First-principles data

P42/mnm Bi2MgO6(100) on P42/mnm SnO2(100)
functional: r²SCAN+rVV10 with HSE06 band edges
hole barrier from Bi2MgO6 into SnO2: -0.04 eV
electron barrier from SnO2 into Bi2MgO6: -1.82 eV

Mo2CAs in Pmm2
functional: r2SCAN meta-GGA
N(E) within ~0.4 eV of E_F: 0.442 states/eV per atom

Na2UBr6 in P-3m1
functional: HSE06 hybrid DFT
highest U on-site moment magnitude within atom-centered spheres: 1.93 μB

AgAlSnS4 in I-4
functional: DFT (PBEsol)
lowest ω_opt(Γ) (< 0 if imaginary): 58.06 cm-1
average high-frequency dielectric constant: 6.828
mean long-wavelength refractive index: 2.613
birefringence (n_e − n_o): -0.040

Y4Rh9Ga5 in R-3m
functional: r2SCAN meta-GGA
bare intraband plasma frequency ħω_p: 3.17 eV
minimum unscreened plasma energy over polarizations: 2.14 eV
energy of the lowest-lying plasmon: 12.81 eV
quasi-static Q_LSPR (−ε_1/ε_2) at 633 nm: 0.32
solar absorptance at zero transmittance: 37 %
T_lum (film thickness 10 nm): 24 %

La4NS3Cl3 in P63mc
functional: r2SCAN meta-GGA
NLO coefficient d_powder: 3.53 pm/V
maximum SHG coefficient d for parallel pump and harmonic polarizations: 8.51 pm/V
nonlinear optical Miller delta δ_M: 0.049 pm/V

I4/mmm Ba4As2O(101) on top of I4/mmm Ba2ZnN2(101)
functional: r²SCAN+rVV10
work of interfacial separation: 0.91 J m-2
shortest film–substrate distance: 2.65 Å
interface dipole Δ: 1.40 eV

Sr2SmCu2TaO8 in P4/mmm
functional: r2SCAN meta-GGA
remark: 4f levels left out
energy above the convex hull: 20 meV per atom
density: 7.14 g/cm³
net moment of the non-4f electrons: 0.00 μB per formula unit
ΔE_f with SOC: -2.636 eV atom⁻¹

Na3TiF8 in Cmcm
functional: r2SCAN meta-GGA
average QTAIM charge of Na: 0.92 e
average QTAIM charge of Ti: 2.55 e
average QTAIM charge of F: -0.66 e

ZnSbF5 in P21/c
functional: r2SCAN meta-GGA
shortest Zn–F bond length: 1.97 Å
shortest Sb–F bond length: 2.00 Å

Mg5Sn12GeO30 in Amm2
functional: HSE06 hybrid DFT
magnetic moment per atom: 0.00 μB/atom

Pt3Al on hafnium oxide
functional: r2SCAN meta-GGA
remark: a learned potential made the glass
work function of the metal surface exposed by separating the interface: 4.898 eV
unrelaxed W_sep: 2.023 J m-2

CFN in Imm2
functional: HSE06+BSE
ground-state direct-exciton binding energy: 4.151 eV
optical gap (lowest bright exciton): 4.415 eV
RI at 589 nm (incl. excitons): 1.511

In3Se4 in R-3m, at 2 GPa
functional: r²SCAN+D3(BJ)
volumetric strain: -4.373 %

L-antimony(III) oxide fluoride
functional: r2SCAN meta-GGA
density: 4.85 g/cm³
energy above the convex hull of competing phases: 25 meV per atom
E_coh per atom: 3.97 eV atom⁻¹

Ce2OS2 in Pnma
functional: r²SCAN shifted to the HSE06 gap
refractive index for 589 nm light polarised parallel to the a-axis: 2.27
refractive index along the b axis at 589 nm: 2.36
n_c(589 nm): 2.42

CoNi4 in I4/mmm
functional: SevenNet-l3i5 (machine-learned potential)
volume per atom: 10.8 Å³ per atom

sphalerite zinc telluride, tellurium interstitial (Te_i), Δμ at the growth limit of lowest defect ΔH_f
functional: r²SCAN+rVV10 with HSE06 band edges
formation energy with the Fermi level at midgap: 2.58 eV

RTP in Pna21
functional: r²SCAN + SOC
SOC-induced valence-band spin splitting: 0.00 meV
conduction band spin-splitting energy: 0.00 meV

Ta2NbV3Mn6 in Cmmm, +1% equibiaxial strain in (010)
functional: r²SCAN+SOC
N(E) within ~0.4 eV of E_F: 0.363 states/eV per atom

LuAgSn in P63mc, lattice fixed to that of ScAgSn
functional: DFT (PBEsol)
300 K lattice-scattering resistivity in the basal plane: 14.80 μΩ-cm
c-axis resistivity due to electron-phonon scattering at 300 K: 41.74 μΩ-cm
electron-phonon mass enhancement parameter λ: 0.099
electronic MFP λ_e (T = 300 K): 25.44 nm

NdMnPO in P4/nmm
functional: r2SCAN meta-GGA
remark: 4f levels left out
energy above the convex hull: 0.0 meV per atom
density: 5.84 g/cm³
net moment of the non-4f electrons: 0.00 μB per formula unit

Rb2Cu2CrS4 in P42/mcm
functional: r²SCAN shifted to the HSE06 gap
refractive index perpendicular to the c axis at 589 nm: 2.59
n_c(589 nm): 2.01

calcium digermanide in P-3m1
functional: r²SCAN + SOC
remark: The undoped crystal's own electrons and holes change the coefficient by 10 μV/K or more up to 10²⁰ per cm³ at 300 K, up to 10²⁰ at 600 K and up to 10²⁰ at 900 K, and the second set's often at heavier doping and lower temperature too. Those values, of which some even have their sign reversed, hang on the overlap, and on giving electrons and holes the same relaxation time. r2SCAN can close a real gap. HSE06 gives these bands no gap
undoped electrical conductivity over relaxation time along the a axis at 300 K: 46 ×10¹⁸ per Ω m s
undoped electrical conductivity over relaxation time along the a axis at 600 K: 46 ×10¹⁸ per Ω m s
undoped electrical conductivity over relaxation time along the a axis at 900 K: 48 ×10¹⁸ per Ω m s